Computed values

1. LiIrNiGa (Imm2, #44): r2SCAN volume of the unit cell 96.67 Å³, number of formula units Z 2, volume per atom 12.08 Å³
2. Cs2CaI4 (I4/mmm): r2SCAN+D3(BJ) conventional cell volume (14 atoms) 706.1 Å³, volume per atom 50.44 Å³
3. Rb2O (P-3m1, #164): rev-vdW-DF2 volume of the conventional unit cell 90.09 Å³, number of atoms in the cell 3
4. NaInSe2 (R-3m): r2SCAN+rVV10 unit-cell volume (hexagonal axes, 12 atoms) 283.9 Å³